Crystal	Symmetry	Functional	Result
SrMgCr(PO4)2	P-1, No. 2	r²SCAN+U	average Sr vibrational frequency ω_av 130 cm-1; average Mg vibrational frequency ω_av 279 cm-1; average Cr vibrational frequency ω_av 250 cm-1; average P vibrational frequency ω_av 640 cm-1; average O vibrational frequency ω_av 509 cm-1
Tm2Cu2In	P4/mbm, No. 127	r²SCAN	average Tm vibrational frequency ω_av 92 cm-1; average Cu vibrational frequency ω_av 137 cm-1; average In vibrational frequency ω_av 98 cm-1
TiSnNbO6	P-31c, No. 163	r²SCAN+U	average Ti vibrational frequency ω_av 280 cm-1; average Sn vibrational frequency ω_av 171 cm-1; average Nb vibrational frequency ω_av 223 cm-1; average O vibrational frequency ω_av 419 cm-1
KPaAs2	R-3m, No. 166	r²SCAN+rVV10	average K vibrational frequency ω_av 118 cm-1; average Pa vibrational frequency ω_av 107 cm-1; average As vibrational frequency ω_av 146 cm-1